- Ca<sub>2</sub>InGaN<sub>2</sub> (110) surface (P4mm), Ca<sub>2</sub>InGaN<sub>2</sub>-terminated, with Ca<sub>2</sub>InGaN<sub>2</sub> beneath: r2SCAN scalar surface stress ½ Tr f (positive if tensile) 1.7 N/m
- SrRh<sub>2</sub> (100) surface (Fd-3m), terminated by half a plane of Sr, with 2 Rh beneath: r2SCAN scalar surface stress ½ Tr f (positive if tensile) 1.1 N/m